Simulation summary

crystal & space group & system & theory & remark & ε(1+/0) − E_v [eV] & donor ionization energy (1+/0) [eV] & acceptor ionization energy (0/1-) [eV] & E_c − ε(0/1-) [eV] \\
\hline
Y5ScN6 & C2/m & Co on Sc's site & r2SCAN with HSE06 band edges & further charges may be stable & 0.33 & 0.74 & 0.63 & 0.44 \\